Calculated properties

formula; functional; minimum atom–atom distance between film and substrate [Å]; interface dipole potential [eV]
P6/mmm LaZn5(11-21) on Fm-3m CaO(100); r²SCAN+rVV10; 2.34; 1.83